Within EAM (force field), hexagonal intermetallic AgCu7 (P-6m2, #187) is found to have a volume per atom of 13.8 Å^3/atom.
monoclinic Y6CS5 (C2/m, #12) was studied in DFT-r2SCAN (remark: metallic, and in good metals electrons carry most of the heat), where its B/G equals 1.54, its longitudinal wave speed cL equals 6.19 km s⁻¹, its vt equals 3.65 km s⁻¹, its mean acoustic wave velocity equals 4.05 km s⁻¹, its TD equals 440 K and its κL,min equals 1.0 W/m-K.
orthorhombic strontium lanthanum scandium oxide (SrLaScO4) (Cmc2_1, #36) was studied in DFT-r2SCAN, where its electron occupation of the 5d subshell per lanthanum atom equals 1.2, its barycentre of the filled part of the La 5d band referenced to the valence band edge Ev equals -2.02 eV, its electron occupation of the 4f subshell per lanthanum atom equals 0.2, its barycentre of the filled part of the La 4f band referenced to the valence band edge Ev equals -1.29 eV, its electron occupation of the 3d subshell per scandium atom equals 1.2 and its barycentre of the filled part of the Sc 3d band referenced to the valence band edge Ev equals -2.19 eV.
Within r2SCAN+U, orthorhombic strontium nickel palladium oxide (SrNiPdO4) (Imma, #74) is found to have a magnitude of the Ni quadrupole coupling constant of 29.6 MHz and a highest zero-field quadrupole resonance frequency of the Ni nuclei of 14.8 MHz.
cubic cesium lithium tin bromide (CsLi3Sn4Br12) (Im-3, #204) was studied in r2SCAN+rVV10, where its volume per atom equals 31.9 Å^3/atom.
Within DFT-r2SCAN, orthorhombic Li2CsBS3 (Pnma, #62) is found to have a 1D u_rms(Cs) at 0 K of 0.054 Å, a 1D u_rms(Li) at 0 K of 0.092 Å, a 1D u_rms(B) at 0 K of 0.064 Å and a 1D u_rms(S) at 0 K of 0.064 Å.
Within DFT-HSE06, a Be-for-Al substitution next to an O-for-As substitution in aluminum arsenide (AlAs) is found to have an association energy (Fermi level at the valence band maximum, positive if bound) of 1.05 eV, an association energy (Fermi level in the middle of the gap, positive if bound) of 1.05 eV, an association energy (Fermi level at the conduction band minimum, positive if bound) of -0.27 eV and an association energy (neutral defects, positive if bound) of 2.47 eV.
hexagonal strontium rhodium boride (SrRh6B4) (P6/mmm, #191) was studied in DFT-r2SCAN (remark: metallic, and in good metals electrons carry most of the heat), where its B/G equals 2.08, its longitudinal wave speed cL equals 6.29 km s⁻¹, its vt equals 3.41 km s⁻¹, its mean acoustic wave velocity equals 3.80 km s⁻¹, its TD equals 469 K and its κL,min equals 1.3 W/m-K.
monoclinic cesium aluminum telluride (Cs3AlTe3) (P2_1/c, #14) was studied in r2SCAN+rVV10, where its rms displacement of Te along the a axis at 298 K equals 0.171 Å, its √⟨u_b²⟩ of Te at 298 K equals 0.177 Å and its Te c-axis RMS displacement at 298 K equals 0.164 Å.
Within optB88-vdW, tetragonal magnesium scandium zirconium nitride (MgScZr2N) (P4/mmm, #123) is found to have a volume per atom of 18.3 Å^3/atom.
Within DFT-r2SCAN, Sr2CaRuO6 (Fm-3m) is found to have a μ_0M_s of 0.17 T and a spin polarization P at the Fermi energy of 100 %.
triclinic lithium bromide (LiBr7) (P-1, #2) was studied in r2SCAN+rVV10, where its elastic stiffness constant C11 equals 37.2 GPa, its elastic stiffness constant C12 equals 1.8 GPa, its elastic stiffness constant C13 equals 9.6 GPa, its elastic stiffness constant C22 equals 21.0 GPa, its elastic stiffness constant C23 equals 4.2 GPa and its elastic stiffness constant C33 equals 33.5 GPa.
triclinic C14H10O2N2Cl2 (P-1, #2) was studied in r2SCAN+rVV10 shifted to the HSE06 gap, where its index of refraction at 18° to the b-axis for a wavelength of 589 nm equals 1.55, its principal refractive index at 589 nm (21° from a) equals 2.03 and its principal refractive index at 589 nm (axis inclined 24° to c) equals 2.84.
The (001) surface of MnFe4SiB2 (I4/mcm) (ending in half a plane of Si over 2 Fe) was studied in DFT-r2SCAN, where its work function φ equals 4.70 eV.
Within r2SCAN+U, SnVO(PO4) (P-1) is found to have an electron occupation of the 5s subshell per tin atom of 1.7, a barycentre of the filled part of the Sn 5s band referenced to the valence band edge Ev of -4.58 eV, an electron occupation of the 5p subshell per tin atom of 1.1, a barycentre of the filled part of the Sn 5p band referenced to the valence band edge Ev of -4.67 eV, an electron occupation of the 3d subshell per vanadium atom of 3.1 and a barycentre of the filled part of the V 3d band referenced to the valence band edge Ev of -2.69 eV.
Within r2SCAN+rVV10, orthorhombic plutonium chloride (PuCl4) (Cmmm, #65) is found to have a μ_0M_s of 0.33 T.
Within r2SCAN+rVV10, tetragonal SnBa2CsS4Cl (I4/mcm, #140) (T/K = 300) is found to have a phonon frequency below which 50% of the heat is carried of 35 1/cm and a phonon frequency below which 90% of the heat is carried of 97 1/cm.
Within DFT-r2SCAN, monoclinic HeSc2Hf3N6 (C2/m, #12) is found to have a volumetric mass density of 8.48 g/cc and a cohesive energy of the solid of 6.38 eV per atom.
Within DFT-HSE06, Sc4Au3In (R-3m) (at 4.5 GPa) is found to have a density of states N(E) averaged over approximately EF ± 0.2 eV of 0.480 states/eV per atom.
Within DFT-r2SCAN, hexagonal hafnium gold indium nitride (Hf4AuInN2) (P-6m2, #187) is found to have a B0 of 172 GPa.
Within DFT-r2SCAN, monoclinic intermetallic Ti2NbV2Fe (C2/m, #12) (biaxially strained by -1.5% in the (100) plane) is found to have a minimum optical phonon frequency ω_min at the Γ point (imaginary modes negative) of 127.3 1/cm.
orthorhombic CaB2S4 (Cccm, #66) was studied in DFT-HSE06, where its volume per atom equals 18.0 Å^3/atom.
tetragonal copper chromium sulfide (Cu2CrS4) (I-42m, #121) (T/K = 300) was studied in r2SCAN+rVV10, where its 50% thermal conductivity accumulation frequency at 100 nm grain size equals 71 1/cm and its 90% thermal conductivity accumulation frequency at 100 nm grain size equals 155 1/cm.
Within DFT-PBEsol, rhombohedral indium aluminum nitride (In3AlN4) (R3m, #160) is found to have a heat of formation of -0.27 eV per atom.